HSE06 with independent particles, at long wavelengths predicts that double perovskite AlO₆Sr₂Ta (wavelength: 589) has a static refractive index (HSE06, independent-particle approximation) of 1.95 and a static birefringence Δn (HSE06, IPA) of 0.000.